DFT results

[HSE12] C₁₃H₆S₁₂ (No. 2): calculated smallest direct gap = 2.439 eV, hole mass (harmonic mean over directions) = 1.283 m_e
[DFT-r2SCAN] L12 Pd₃Ag: lattice constant a = 3.952 Å, density = 11.49 g/cm³, mean distance to the nearest neighbour = 2.794 Å
[r2SCAN shifted to the HSE06 gap] I2 K1 O8 V1 (No. 14): refractive index at long wavelengths = 1.97, electronic permittivity = 3.87, refractive index at 589 nm = 2.02, birefringence at long wavelengths = 0.064, birefringence at 589 nm = 0.069, Abbe number = 24
[DFT-HSE06] Bi1 In3 Sn3 (No. 2): calculated band gap with spin-orbit coupling = 0.00 eV
[r2SCAN+DMFT at 600 K with a fixed double counting, paramagnetic] TiV2C2 (Immm): paramagnet's gap by DMFT = 0.0 eV, mass enhancement by DMFT = 1.20, instantaneous local moment by DMFT = 1.736 μB, lasting local moment by DMFT = 0.10 μB
[DFT-r2SCAN] Al1 C2 Mg1 V4 (No. 187): nearest neighbours (V–C) = 1.99 Å, nearest neighbours (V–Al) = 2.74 Å, nearest neighbours (Mg–Mg) = 2.92 Å
[DFT-r2SCAN] (110)-oriented Hf1 V2 surface (No. 98), outermost layer half a plane of Hf, subsurface 2 V: surface energy = 2.3 J/m2
[DFT-r2SCAN] Co1 Cu1 Mg1 (No. 74): formation energy = 0.0 eV/atom
[DFT-r2SCAN] Al2 Ca1 Zn10 (No. 69) (remark: metallic, and in good metals electrons carry most of the heat): bulk over shear modulus = 1.49, longitudinal sound speed = 5.02 km/s, transverse sound speed = 2.99 km/s, mean sound speed = 3.31 km/s, Debye temperature = 393 K, minimum lattice thermal conductivity = 0.98 W/(m K)
[DFT-r2SCAN] Si₀.₅C₀.₅:H glass (32 at.% H, 2.197 g/cc) (remark: a learned potential made the glass): static dielectric constant = 7.435
[vdW-DF2] As1 S2, neutral S vacancy defect (next to 2 As) in a sheet, 30 atoms per supercell: calculated widest gap near the Fermi level = 1.674 eV, calculated gap between filled and empty levels = 1.674 eV
[DFT-r2SCAN] 6H-perovskite Ba₃BiRu₂O₉: electron density of states mass = 20 m_e, effective density of conduction states at 300 K = 2.2e+21 per cm³, distance to the next conduction band of its spin = 0.00 eV, hole mass = 12 m_e, hole density of states mass = 12 m_e, effective density of valence states at 300 K = 1e+21 per cm³
[DFT-r2SCAN] Cu2 Ga1 La2 (No. 65): volume = 23 Å³/atom
[DFT-r2SCAN] Ba1 Li2 Se2 (No. 164): bulk modulus = 35 GPa
[DFT-r2SCAN] orthorhombic SnWO₄, W 4f XPS peak, reference: tungsten, in space group 229: binding energy from the valence band top = 33.89 eV, binding energy shift = 2.49 eV, initial state part of the shift = 1.52 eV, screening part of the shift = 0.97 eV
[r2SCAN+U] Cu2 Ni1 O24 P6 V3 (No. 1): electrons per atom (filled shells, Cu 3d) = 9.2, band centre from the valence band top (filled shells, Cu 3d) = -2.58 eV, electrons per atom (filled shells, Ni 3d) = 8.2, band centre from the valence band top (filled shells, Ni 3d) = -2.23 eV, electrons per atom (filled shells, V 3d) = 2.9, band centre from the valence band top (filled shells, V 3d) = -3.84 eV